B28C3 (space group P1) | r2SCAN, harmonic | upper-to-lower edge frequency ratio of the lowest phonon band gap (r2SCAN, 1 if no gap): 1.02 | DFT-r2SCAN zero point energy: 133.5 meV per atom | vib. entropy (298 K, r2SCAN): 174 J/(mol K)